Computed values

| crystal | symmetry | method | remark | result |
|---|---|---|---|---|
| orthorhombic Y3NiAl2 intermetallic | Pnma | r²SCAN | - | energy above the convex hull 55 meV per atom; cohesive energy per atom 4.45 eV atom⁻¹; electronic density of states at the Fermi level N(E_F) 0.73 per eV per atom; Sommerfeld constant without mass enhancement 10.38 mJ/(mol K²); volumetric mass density 4.42 g/cm3 |
| trigonal BaAgMnCl6 (barium silver manganese chloride) | P-31c | r²SCAN+U+rVV10 | - | energy above the convex hull 90 meV per atom; electronic density of states at the Fermi level N(E_F) 0.21 per eV per atom; Sommerfeld constant without mass enhancement 4.50 mJ/(mol K²); volumetric mass density 3.68 g/cm3 |
| Ti3TaAl2N2 | P3m1 | r²SCAN | - | energy above the convex hull 57 meV per atom; cohesive energy per atom 6.01 eV atom⁻¹; electronic density of states at the Fermi level N(E_F) 0.40 per eV per atom; Sommerfeld constant without mass enhancement 7.60 mJ/(mol K²); volumetric mass density 6.37 g/cm3; SOC-corrected formation energy -1.168 eV atom⁻¹ |
| Al–Si–Hf–Ta–O glass (15 at.% Al, 7.3 at.% Si, 6.3 at.% Hf, 6.3 at.% Ta and 65.2 at.% O) | - | r²SCAN+rVV10 | a learned potential made the glass | vibrational entropy at 300 K 1.96 k_B per atom; zero point energy E_ZP 85.7 meV per atom |